When TaNbFe2Sb2 in Pm is calculated with r2SCAN, the formation energy from the elements is -0.22 eV atom⁻¹. We ran r2SCAN on cobalt sesquioxide in Pbcn and found that its formation energy from the elements is -1.28 eV atom⁻¹. We ran vdW-DF2 on CdSb-type zinc monoarsenide and found that its formation energy from the elements is -0.16 eV atom⁻¹. When CaAl2As2 in R-3m is calculated with r2SCAN, the formation energy from the elements is -0.83 eV atom⁻¹. We ran r²SCAN+rVV10 on MnTeS in P3m1 and found that its formation energy from the elements is -0.58 eV atom⁻¹. When Si3Se4 in Pbam is calculated with PBEsol, the formation energy from the elements is -0.16 eV atom⁻¹. We ran PBE on A15-type V3Ge and found that its formation energy from the elements is -0.33 eV atom⁻¹. In experiments on V3Ge (Pm-3n), the formation enthalpy is -141.2 kJ/mol (cubic, 298 K). When K2AgRhCl6 in Fm-3m is calculated with r2SCAN, the formation energy from the elements is -1.37 eV atom⁻¹. When Cr3Si-type Mo3Pt is calculated with r2SCAN, the formation energy from the elements is -0.10 eV atom⁻¹. We ran LDA on Ag2Al2Se3S in C2 and found that its formation energy from the elements is -0.64 eV atom⁻¹. We ran RPA@r²SCAN on WRu2Ir in P4/mmm and found that its formation energy from the elements is -0.17 eV atom⁻¹. We ran r2SCAN on BiPoONF2 in Pmm2 and found that its formation energy from the elements is -1.15 eV atom⁻¹. When Nb5CuSn3 in P63/mcm is calculated with r2SCAN, the formation energy from the elements is -0.17 eV atom⁻¹. We ran r²SCAN+rVV10 on RuVO5 in P4/n and found that its formation energy from the elements is -1.75 eV atom⁻¹. We ran r2SCAN on FeNiPt4Ga2 in P4/mmm and found that its formation energy from the elements is -0.44 eV atom⁻¹. When Pb5HgSe6 in C2/m is calculated with LDA (remark: doubtful: it includes the strain energy of another functional's geometry), the formation energy from the elements is -0.42 eV atom⁻¹. When Ti2TaNbGe4As4 in I4mm is calculated with LDA, the formation energy from the elements is -0.58 eV atom⁻¹. When InTi3N3 in P4/mmm is calculated with r2SCAN, the formation energy from the elements is -1.64 eV atom⁻¹. We ran r2SCAN on Sm(OH)2F in P21/m and found that its formation energy from the elements is -2.64 eV atom⁻¹. When LaTiAs in P4/nmm is calculated with HSE06, the formation energy from the elements is -1.07 eV atom⁻¹. We ran r²SCAN+rVV10 on Rb2KIrBr6 in Fm-3m and found that its formation energy from the elements is -1.31 eV atom⁻¹. When ZrAuGa in Pnma is calculated with WC (remark: doubtful: it includes the strain energy of another functional's geometry), the formation energy from the elements is -0.67 eV atom⁻¹. We ran r2SCAN on Ga3NAs2 in P3m1 and found that its formation energy from the elements is -0.21 eV atom⁻¹. When Ag3HF2 in P-3m1 is calculated with r2SCAN, the formation energy from the elements is -0.72 eV atom⁻¹.